SG4 run on orthorhombic elemental silicon [Cmmm] finished: volume of the unit cell = 29.17 Å³, number of atoms in the cell = 2
DFT (r2SCAN) run on tetragonal ScFe3N [P4/mmm] finished: volume of the unit cell = 61.20 Å³, number of atoms in the cell = 5
DFT-PBE run on rhombohedral ZrSi2Nb2N5 [R3m] finished: volume of the unit cell (hexagonal axes) = 302.7 Å³, number of formula units Z = 3
rev-vdW-DF2 run on WC2SiO8 [P3] finished: volume of the unit cell (12 atoms) = 219.7 Å³
DFT-PBE run on orthorhombic AuTlGa [Imma] finished: volume of the unit cell (Z = 4) = 269.0 Å³
hybrid DFT (HSE06) run on tetragonal Lu2NBi [P4/nmm] finished: volume of the unit cell (Z = 2) = 176.2 Å³
DFT-PBEsol run on MoMnFeZn [F-43m] finished: volume of the unit cell (16 atoms) = 194.0 Å³
DFT-PBE run on SnSiO4 [Cmmm] finished: volume of the unit cell (12 atoms) = 122.4 Å³